Computed values

Ta$_{4}$NiP (space group No. 97) by DFT (r2SCAN) -> bulk modulus B$_{0}$ 242 GPa